When the orthorhombic GeAsSe(001)/cubic KBr(100) interface is calculated with r²SCAN+rVV10 with HSE06 band edges, the valence band discontinuity ΔE_v (positive if higher in GeAsSe) is 0.73 eV and the conduction band discontinuity ΔE_c (positive if higher in GeAsSe) is -2.51 eV.

When the trigonal Ge₂Sb₂Te₅(0001)/cubic Rb₂TeCl₆(111) interface is calculated with r²SCAN+rVV10 with HSE06 band edges, the valence band discontinuity ΔE_v (positive if higher in Ge₂Sb₂Te₅) is 2.10 eV and the conduction band discontinuity ΔE_c (positive if higher in Ge₂Sb₂Te₅) is -0.644 eV.

We ran r²SCAN+rVV10 with HSE06 band edges on C2/m Sc2Si2O7(010) on P-31m InSiTe3(0001) and found that its valence band discontinuity ΔE_v (positive if higher in Sc₂Si₂O₇) is -1.77 eV and its conduction band discontinuity ΔE_c (positive if higher in Sc₂Si₂O₇) is 3.74 eV.

When the orthorhombic SrCaSn(101)/wurtz-stannite Cu₂MgSiS₄(110) interface is calculated with r²SCAN+rVV10 with HSE06 band edges, the valence band discontinuity ΔE_v (positive if higher in SrCaSn) is 2.34 eV and the conduction band discontinuity ΔE_c (positive if higher in SrCaSn) is -0.15 eV.

When the cubic SrN₂O₆(100)/chalcopyrite CaGeN₂(001) interface is calculated with r²SCAN+rVV10 with HSE06 band edges, the valence band discontinuity ΔE_v (positive if higher in SrN₂O₆) is -3.74 eV and the conduction band discontinuity ΔE_c (positive if higher in SrN₂O₆) is -1.97 eV.

We ran r²SCAN+rVV10 with HSE06 band edges on the cubic CdSe(110)/tetragonal CdSnP₂(101) interface and found that its valence band discontinuity ΔE_v (positive if higher in CdSe) is -0.26 eV and its conduction band discontinuity ΔE_c (positive if higher in CdSe) is -0.07 eV.

When the cubic AlAs(110)/monoclinic Ga₂O₃(100) interface is calculated with r²SCAN+rVV10 with HSE06 band edges, the valence band discontinuity ΔE_v (positive if higher in AlAs) is 2.89 eV and the conduction band discontinuity ΔE_c (positive if higher in AlAs) is 0.70 eV.

When the rock-salt TmN(100)/trigonal SiO₂(011̄1) interface is calculated with r²SCAN+rVV10 with HSE06 band edges (remark: 4f levels left out), the valence band discontinuity ΔE_v (positive if higher in TmN) is 3.80 eV and the conduction band discontinuity ΔE_c (positive if higher in TmN) is -3.13 eV.

When the tetragonal AgInSe₂(103)/chalcopyrite CuAlTe₂(103) interface, fit 2 is calculated with r²SCAN+rVV10 (remark: not checked against measurements), the valence band discontinuity ΔE_v (positive if higher in AgInSe₂) is -0.59 eV and the conduction band discontinuity ΔE_c (positive if higher in AgInSe₂) is -1.81 eV.

When Pm-3m BaSnO3(100) on P-3m1 La2O3(0001) is calculated with r²SCAN+rVV10 with HSE06 band edges, the valence band discontinuity ΔE_v (positive if higher in BaSnO₃) is -0.85 eV and the conduction band discontinuity ΔE_c (positive if higher in BaSnO₃) is -3.53 eV.

We ran r²SCAN+rVV10 with HSE06 band edges on the rhombohedral GeSb₂Te₄(0001)/monoclinic YNbO₄(010) interface and found that its valence band discontinuity ΔE_v (positive if higher in GeSb₂Te₄) is 3.57 eV and its conduction band discontinuity ΔE_c (positive if higher in GeSb₂Te₄) is -1.38 eV.

When the tetragonal CuBSe₂(103)/tetragonal CuAlS₂(103) interface is calculated with r²SCAN+rVV10 (remark: not checked against measurements), the valence band discontinuity ΔE_v (positive if higher in CuBSe₂) is 0.66 eV and the conduction band discontinuity ΔE_c (positive if higher in CuBSe₂) is 0.07 eV.

When the cubic ZnS(111)A/rhombohedral Sb₂Te₂Se(0001) interface, fit 2 is calculated with r²SCAN+rVV10 with HSE06 band edges, the valence band discontinuity ΔE_v (positive if higher in ZnS) is -0.816 eV and the conduction band discontinuity ΔE_c (positive if higher in ZnS) is 2.38 eV.

We ran r²SCAN+rVV10 with HSE06 band edges on the cubic InAs(110)/rhombohedral CuInO₂(011̄2) interface and found that its valence band discontinuity ΔE_v (positive if higher in InAs) is 0.745 eV and its conduction band discontinuity ΔE_c (positive if higher in InAs) is -0.651 eV.

We ran r²SCAN+rVV10 with HSE06 band edges on the SiO₂(001) (I4̄2d)/cubic BAs(110) interface and found that its valence band discontinuity ΔE_v (positive if higher in SiO₂) is -4.44 eV and its conduction band discontinuity ΔE_c (positive if higher in SiO₂) is 1.63 eV.

We ran r²SCAN+rVV10 with HSE06 band edges on the TiO₂(110) (P4₂/mnm)/tetragonal AlInAs₂(100) [zincblende (110)] interface and found that its valence band discontinuity ΔE_v (positive if higher in TiO₂) is -2.48 eV and its conduction band discontinuity ΔE_c (positive if higher in TiO₂) is -0.507 eV.

We ran r²SCAN+rVV10 with HSE06 band edges on Fm-3m BaSe(100) on P-3m1 Ho2O2Se(0001) (remark: 4f levels left out) and found that its valence band discontinuity ΔE_v (positive if higher in BaSe) is -0.0375 eV and its conduction band discontinuity ΔE_c (positive if higher in BaSe) is -0.333 eV.

We ran hybrid DFT (HSE06) on the cubic AlAs(110)/tetragonal Ga₂AsP(100) [zincblende (110)] interface (remark: not checked against measurements) and found that its valence band discontinuity ΔE_v (positive if higher in AlAs) is -0.28 eV and its conduction band discontinuity ΔE_c (positive if higher in AlAs) is -0.06 eV.

When P-4m2 CdZnTe2(112) [zincblende (110)] on R-3m KSmS2(10-14) is calculated with r²SCAN+rVV10 with HSE06 band edges (remark: 4f levels left out), the valence band discontinuity ΔE_v (positive if higher in CdZnTe₂) is 1.03 eV and the conduction band discontinuity ΔE_c (positive if higher in CdZnTe₂) is -0.53 eV.

When the half-Heusler ZrCoBi(110)/tetragonal CuGaS₂(110) interface is calculated with r²SCAN+rVV10 with HSE06 band edges, the valence band discontinuity ΔE_v (positive if higher in ZrCoBi) is 0.469 eV and the conduction band discontinuity ΔE_c (positive if higher in ZrCoBi) is -0.419 eV.

We ran r²SCAN+rVV10 with HSE06 band edges on the B1 NaI(100)/cubic BaS(100) interface, fit 2 and found that its valence band discontinuity ΔE_v (positive if higher in NaI) is -0.972 eV and its conduction band discontinuity ΔE_c (positive if higher in NaI) is 0.431 eV.

We ran r²SCAN+rVV10 with dielectric-dependent hybrid r²SCAN band edges on F-43m CdS(100) on F-43m CuBr(100), fit 2 (remark: not checked against measurements) and found that its valence band discontinuity ΔE_v (positive if higher in CdS) is -1.34 eV and its conduction band discontinuity ΔE_c (positive if higher in CdS) is -1.41 eV.

We ran r²SCAN+rVV10 with HSE06 band edges on the cubic ZnSe(110)/tetragonal BaTiO₃(110) interface, fit 3 and found that its valence band discontinuity ΔE_v (positive if higher in ZnSe) is 1.75 eV and its conduction band discontinuity ΔE_c (positive if higher in ZnSe) is 0.812 eV.

We ran r²SCAN+rVV10 with HSE06 band edges on the chalcopyrite CuInTe₂(001)/cubic InAs(100) interface, fit 2 (remark: not checked against measurements) and found that its valence band discontinuity ΔE_v (positive if higher in CuInTe₂) is 0.48 eV and its conduction band discontinuity ΔE_c (positive if higher in CuInTe₂) is 1.02 eV.